Calculated properties

| Formula | Symmetry | System | Theory | Remark | Result |
|---|---|---|---|---|---|
| tetragonal Bi3Sr4Li4Sb | I4mm, No. 107 | - | r2SCAN meta-GGA | - | average volume per atom 29.0 Å³/atom |
| Cmc21 aluminum tetraoxycarbide (010) covered by P63/mmc tungsten disulfide (0001) | - | - | r2SCAN+rVV10 | - | interfacial work of separation 0.241 J m-2; shortest distance across the interface 2.99 Å; potential step due to the interface dipole 0.0860 eV |
| tetragonal NbTi5Te2 | P-4m2, No. 115 | (1 1 0) facet | r2SCAN+rVV10 | - | surface energy γ 1.54 J m-2 |
| trigonal MgHg2SeTe2 | P3m1, No. 156 | - | vdW-DF3-opt2 | - | polycrystalline shear modulus in the Voigt-Reuss-Hill approximation 12.06 GPa; polycrystalline Young's modulus (Hill) 32.82 GPa; elastic stiffness coefficient c11 60.59 GPa; elastic stiffness coefficient c12 32.74 GPa; elastic stiffness coefficient c13 26.34 GPa; elastic stiffness coefficient c33 61.11 GPa |
| monoclinic Np2CrK2S6 | C2/m, No. 12 | - | r2SCAN+rVV10 shifted to the HSE06 gap | - | real part of the refractive index for E ∥ a at 589 nm 1.65; refractive index at 589 nm normal to the ab plane 2.23; index of refraction for b-polarized light (589 nm) 2.56 |
| monoclinic Pb3Ca2O8 | C2/m, No. 12 | - | SevenNet-0 (machine-learned potential) | - | lowest q = 0 optical phonon frequency ν_opt (minus sign if imaginary) 64.22 cm-1 |
| orthorhombic CoFeSc | Imma, No. 74 | - | r2SCAN meta-GGA | - | stiffness coefficient c11 203 GPa; stiffness coefficient c12 60.7 GPa; stiffness coefficient c13 103 GPa; stiffness coefficient c22 238 GPa; stiffness coefficient c23 107 GPa; stiffness coefficient c33 191 GPa |
| rhombohedral Al6Ga12Mg | R-3, No. 148 | - | r2SCAN meta-GGA | - | C_abs/V of a small sphere in water (400–700 nm) 1.8 μm²/μm³; C_abs/V of a small sphere in water (700–1350 nm) 0.51 μm²/μm³ |
| orthorhombic BeZnS2 | Pmc21, No. 26 | - | r2SCAN meta-GGA | - | ΔE_hull 26 meV per atom; E_coh 3.87 eV/atom; density ρ 3.41 g cm⁻³ |
| tetragonal Pd2CaP2 | I4/mmm, No. 139 | (0 0 1) facet, terminated by half a layer of P, with Ca beneath and, on the other side, terminated by half a layer of P, with 2 Pd beneath | r2SCAN meta-GGA | - | mean surface energy γ 1.02 J m-2; average of the principal surface stresses (mean of both faces, tension positive) 1.0 N/m |
| monoclinic C16H6O8Pb2 | C2/m, No. 12 | - | r2SCAN+rVV10 | - | nearest-neighbour H–C distance 1.08 Å; nearest-neighbour C–O distance 1.27 Å; d_NN(C–C) 1.39 Å; nearest-neighbour Pb–O distance 2.31 Å |
| rhombohedral Zn3CdMgS5 | R3m, No. 160 | +2% biaxial strain in the (0001) plane | r2SCAN+D4 | - | calculated minimum direct energy gap 2.320 eV |
| tetragonal MgK2GeTe4 | I-42m, No. 121 | - | r2SCAN+rVV10 | - | unsigned quadrupole coupling constant (QCC) of Mg 3.01 MHz; highest nuclear quadrupole resonance frequency of magnesium 0.904 MHz; electric field gradient V_zz at Ge -0.26 ×10²¹ V/m²; EFG asymmetry (Ge) 0.00; unsigned quadrupole coupling constant (QCC) of Ge 1.26 MHz; highest nuclear quadrupole resonance frequency of germanium 0.209 MHz |
| monoclinic In2CuTe4 | C2/m, No. 12 | - | r2SCAN+rVV10 | - | stiffness coefficient c11 63.8 GPa; stiffness coefficient c12 17.7 GPa; stiffness coefficient c13 19.5 GPa; stiffness coefficient c22 80.0 GPa; stiffness coefficient c23 23.2 GPa; stiffness coefficient c33 58.1 GPa |
| trigonal RuW3N4 | P-3m1, No. 164 | - | HSE06 hybrid DFT | - | D(E) averaged from about 0.2 eV below to about 0.2 eV above E_F 0.367 states/eV per atom |
| SrAgSbS3 | P21/m | - | r2SCAN meta-GGA | - | ⟨V_Bader⟩(Ag) 18.7 Å^3; ⟨V_Bader⟩(Sr) 19.4 Å^3; ⟨V_Bader⟩(Sb) 20.2 Å^3; ⟨V_Bader⟩(S) 29.1 Å^3 |
| hexagonal Ga6Y2Sr | P6/mmm, No. 191 | - | r2SCAN meta-GGA | - | unscreened Drude plasma frequency ħω_p 3.69 eV; lowest plasmon frequency 13.50 eV; negative of the ratio of the real to the imaginary part of the permittivity at 633 nm 0.17; solar absorptance at zero transmittance 51 %; VLT (10 nm film) 36 %; width of the hyperbolic frequency range 0.00 eV |
| monoclinic Pb2AgHCl6 | P21/c, No. 14 | - | r2SCAN+rVV10 | - | calculated bandgap 3.46 eV |
| tetragonal AuCsBr3 perovskite | I4/mmm, No. 139 | (1 0 0) facet, 15.3 Å film | WC | - | surface electron affinity (EA) 5.25 eV |
| ZnMnIn2Br6 | P1 | - | r2SCAN+U+rVV10 | - | ΔE_hull 61 meV per atom; density ρ 4.18 g cm⁻³ |
| Ti2CrCo | Fm-3m | - | r2SCAN meta-GGA | - | imaginary part of the interband dielectric function at 0.5 eV 25; imaginary part of the interband dielectric function at 0.75 eV 28; imaginary part of the interband dielectric function at 1 eV 34; imaginary part of the interband dielectric function at 1.25 eV 32; imaginary part of the interband dielectric function at 1.5 eV 31; imaginary part of the interband dielectric function at 2 eV 17 |
| HfTa3C4 | Pm-3m | - | r2SCAN, quasi-harmonic to first order | - | direction-averaged linear expansion coefficient α_L(300 K) computed with the r2SCAN functional 6.2 ppm/°C; mean α_L (r²SCAN, 300–1000 K) 7.21 ppm/°C; Grüneisen γ (300 K, r²SCAN) 2.10; r2SCAN thermal pressure coefficient at room temperature 5.73 MPa/K |
| CaNiBN | P4/nmm | - | r2SCAN meta-GGA | - | ΔH_f -0.98 eV/atom |
| tetragonal Al3Ru2Co | P4/mmm, No. 123 | - | r2SCAN with spin–orbit coupling | - | magnetic anisotropy constant K 0.090 MJ/m³; E_MCA 0.043 meV per magnetic atom |
| orthorhombic Al5Cu3La | Cmcm, No. 63 | - | r2SCAN meta-GGA | - | C_abs/V of a small sphere in water (400–700 nm) 12 μm²/μm³; C_abs/V of a small sphere in water (700–1350 nm) 3.7 μm²/μm³ |
| monoclinic MnPb2KBr8 | P2/m, No. 10 | - | r2SCAN+U+rVV10 | - | magnitude of the spin contribution to the manganese magnetic moment in the presence of SOC 4.34 μB |
| GeSiO4 | P3121 | - | r2SCAN meta-GGA | - | rms thermal displacement of Ge atoms parallel to c at 298 K 0.074 Å; Ge RMS displacement ⊥ c at 298 K 0.080 Å; rms thermal displacement of Si atoms parallel to c at 298 K 0.075 Å; Si RMS displacement ⊥ c at 298 K 0.081 Å; rms thermal displacement of O atoms parallel to c at 298 K 0.102 Å; O RMS displacement ⊥ c at 298 K 0.108 Å |
| monoclinic ScSeS | C2/m, No. 12 | - | r2SCAN meta-GGA | - | ΔE_hull 63 meV per atom; E_coh 4.87 eV/atom; density ρ 3.80 g cm⁻³ |
| monoclinic K2SiS3 | C2/m, No. 12 | - | r2SCAN+rVV10 | without LO-TO splitting | top zone-centre optical mode 593 cm-1 |
| BaSrY2S5 | Pnnm | - | r2SCAN meta-GGA | - | calculated lowest direct bandgap 2.37 eV |
| tetragonal Ti2CaBaN4 | P4mm, No. 99 | - | r2SCAN meta-GGA | - | ΔE_hull 49 meV per atom; E_coh 5.61 eV/atom; density ρ 4.63 g cm⁻³ |
| rhodium (111) bonded to molybdenum disilicide (001) (molybdenum disilicide type) | - | - | r2SCAN+rVV10 | this method failed its lab check | interfacial work of separation 5.07 J m-2; interfacial work of adhesion (bounded above by 2γ of the metal) 5.07 J m-2; contact angle 26 deg |